{"formula": "intermetallic Ti8Sn", "sg": "I4/mmm", "xc": "r2SCAN meta-GGA", "elastic tensor component C11 [GPa]": 200, "elastic tensor component C12 [GPa]": 39.6, "elastic tensor component C13 [GPa]": 97.5, "elastic tensor component C33 [GPa]": 131, "elastic tensor component C44 [GPa]": 97.8, "elastic tensor component C66 [GPa]": 10.4}
{"formula": "Gd2MgPtO6", "sg": "P21/c", "xc": "r2SCAN meta-GGA", "modulus of the Gd atomic spin moment with SO coupling [μB]": 6.82}
{"formula": "cubic CsMnF3", "sg": "Pm-3m", "xc": "HSE06 hybrid DFT", "calculated direct band gap [eV]": 6.14}
{"formula": "LaH2I", "sg": "R-3m", "case": "two-dimensional structure, 2 layers", "xc": "HSE06+D3", "energy of cleavage [J m⁻²]": 0.17}
{"formula": "Ag2HgSnSe2S2", "sg": "Fmm2", "xc": "r²SCAN+rVV10", "EFG Vzz (Ag) [×10²¹ V/m²]": 5.22, "EFG Vzz (Sn) [×10²¹ V/m²]": -0.24, "EFG Vzz (Se) [×10²¹ V/m²]": 25.6, "quadrupole asymmetry parameter for selenium": 1}
{"formula": "LiBaPu2Br8 (lithium barium plutonium bromide)", "sg": "P2/m", "xc": "r²SCAN+rVV10", "magnetization [T]": 0.31, "DOS spin polarization at EF [%]": 100}
{"formula": "CuLuBaSe2S", "sg": "Cmcm", "xc": "r2SCAN meta-GGA", "mh* along a [m0]": 0.41, "hole effective mass along [010] [m0]": 1.4, "hole mass parallel to the c-axis [m0]": 1.4}
{"formula": "ordered Rb0.5Li0.5PuS2", "sg": "Cmcm", "xc": "r²SCAN shifted to the HSE06 gap", "photon energy at which the direct absorption coefficient reaches 10 μm⁻¹ [eV]": 1.94, "direct optical absorption coefficient α at λ = 589 nm [per μm]": 13}
{"formula": "B2Al2NAs3", "sg": "C2", "xc": "SCAN", "remark": "doubtful: it includes the strain energy of another functional's geometry", "formation energy from the elements [eV/atom]": -0.29}
{"formula": "Ca3Al2P4 (calcium aluminum phosphide)", "sg": "C2/c", "xc": "r2SCAN meta-GGA", "specific heat at constant volume at 298 K [J/g·K]": 0.667}
{"formula": "lithium hexafluorobismuthate (LiBiF6)", "sg": "R-3", "xc": "r2SCAN meta-GGA", "average on-site IFC (Li) [N/m]": 44, "average on-site IFC (Bi) [N/m]": 660, "average on-site IFC (F) [N/m]": 129}
{"formula": "WMoTeSeS2", "sg": "P3m1", "xc": "r²SCAN+rVV10", "density of states at the Fermi energy [per eV per atom]": 0.052}
{"formula": "ErIrGe3 (erbium iridium germanide)", "sg": "I4mm", "xc": "MACE-MPA-0 (machine-learned potential)", "Voigt–Reuss–Hill shear modulus [GPa]": 28.31, "E_Hill [GPa]": 78.41, "second-order elastic constant C11 [GPa]": 150.7, "second-order elastic constant C12 [GPa]": 90.75, "second-order elastic constant C13 [GPa]": 86.81, "second-order elastic constant C33 [GPa]": 196.8}
{"formula": "intermetallic Mg5AgIn6", "sg": "Immm", "xc": "r2SCAN meta-GGA", "remark": "metallic, and in good metals electrons carry most of the heat", "B/G": 3.08, "compressional wave velocity [km/s]": 3.57, "S-wave velocity VS [km/s]": 1.70, "vm [km/s]": 1.91, "Debye temperature [K]": 202, "κ_min [W/m-K]": 0.49}
{"formula": "Ga3Al5", "sg": "Cmmm", "xc": "DFT-LDA", "formation energy from the elements [eV/atom]": 0.03}
{"formula": "C24H20Cd2Cl2N12O2", "sg": "P-1", "xc": "r²SCAN+rVV10", "calculated Eg [eV]": 1.98}
{"formula": "RbEu2F8 (rubidium europium fluoride)", "sg": "C2/m", "xc": "r2SCAN meta-GGA", "largest magnetic moment from the spin density integrated over an atomic sphere [μB]": 5.64}
{"formula": "ScZn2In", "sg": "Cmcm", "xc": "r2SCAN meta-GGA", "Fermi-level DOS projected onto Sc 3d orbitals (per eV per Sc atom)": 0.94, "Fermi-level DOS projected onto Zn 3d orbitals (per eV per Zn atom)": 0.012, "Fermi-level DOS projected onto In 5s orbitals (per eV per In atom)": 0.026, "Fermi-level DOS projected onto In 5p orbitals (per eV per In atom)": 0.41}
{"formula": "platinum monoboride (PtB)", "sg": "P63/mmc", "xc": "HSEsol", "frequency of the lowest Γ-point optical mode (negative values denote imaginary frequencies) [cm^-1]": 96.61}
{"formula": "intermetallic Co5Pd", "sg": "Cmmm", "xc": "r2SCAN meta-GGA", "unscreened free-carrier plasma energy ħω_p [eV]": 6.83, "minimum Drude plasma frequency over polarization directions [eV]": 6.62, "negative of the ratio of the real to the imaginary part of the permittivity at 633 nm": 0.46, "percentage of solar radiation absorbed by an opaque slab [%]": 29, "light transmittance τv of a 10 nm layer [%]": 20, "energy width ΔE of the hyperbolic window [eV]": 0.00}
{"formula": "Mg2RuGa", "sg": "P63/mmc", "xc": "PET-OMAD-S (machine-learned potential)", "mean atomic volume [Å³ per atom]": 17.3}
{"formula": "BaAg2SnSe4 (barium silver tin selenide)", "sg": "I222", "case": "fluorine substitutional on selenium (FSe)", "xc": "HSE06 hybrid DFT", "remark": "further charges may be stable", "(+1/-1) thermodynamic transition level above the valence band edge [eV]": 0.18, "(+1/-1) thermodynamic transition level below the conduction band edge [eV]": 0.68}
{"formula": "Pd2AuGe4 (palladium gold germanide)", "sg": "R-3m", "xc": "r2SCAN meta-GGA", "shear modulus [GPa]": 18.9, "Young's modulus (Y) [GPa]": 53.7, "Poisson's ratio": 0.42, "ρ_calc [g/cm^3]": 9.14, "hydrostatic bulk modulus [GPa]": 110, "AU": 1.3}
{"formula": "intermetallic VCu2Zn3", "sg": "P4/mmm", "xc": "r2SCAN meta-GGA", "energy width ΔE of the hyperbolic window [eV]": 0.00, "mean interband ε″ (800–2500 nm)": 37}
{"formula": "CdLaON", "sg": "R-3m", "xc": "r2SCAN meta-GGA", "magnetic moment per atom [μB/atom]": 0.00}
{"formula": "Ga0.378Al0.622Sb", "sg": "F-43m", "case": "random solid solution", "xc": "HSE06 hybrid DFT", "calculated Eg [eV]": 1.52}
{"formula": "Sn9Cd11Li18SbHS39", "sg": "P1", "xc": "r2SCAN meta-GGA", "mean atomic volume [Å³ per atom]": 23.1}
{"formula": "Ti4MoN5", "sg": "I4/mmm", "xc": "MACE-MPA-0 (machine-learned potential)", "Voigt–Reuss–Hill shear modulus [GPa]": 131.0, "E_Hill [GPa]": 339.1, "second-order elastic constant C11 [GPa]": 461.4, "second-order elastic constant C12 [GPa]": 254.7, "second-order elastic constant C13 [GPa]": 135.6, "second-order elastic constant C33 [GPa]": 501.8}
{"formula": "intermetallic Y3Cu8Ga", "sg": "Cm", "case": "scandium substitutional on yttrium (ScY) (next to 12 Cu, 1 Ga and 3 Y), 1 in 9", "xc": "r2SCAN meta-GGA", "substitution energy E_sub [eV]": -0.04}
{"formula": "TiRuO4 (titanium ruthenium oxide)", "sg": "Cmmm", "xc": "r2SCAN meta-GGA", "CIE 1976 lightness": 54, "a* value": 8, "CIELAB b* (+ yellow, − blue)": -10, "C* value in CIELAB color space": 13}
{"formula": "SrGd2PdO5", "sg": "P4/mbm", "case": "155Gd Mössbauer spectrum", "xc": "r2SCAN meta-GGA", "Gd isomer shift relative to the SmPd3 source [mm/s]": 0.53, "Gd quadrupole interaction eQV_zz [mm/s]": 3.67, "EFG Vzz (Gd) [×10²¹ V/m²]": 8.34, "quadrupole asymmetry parameter for gadolinium": 0.60}
{"formula": "Na2SrPuSe4 (sodium strontium plutonium selenide)", "sg": "P2/m", "xc": "r²SCAN+rVV10", "modulus of the Pu atomic spin moment with SO coupling [μB]": 3.99}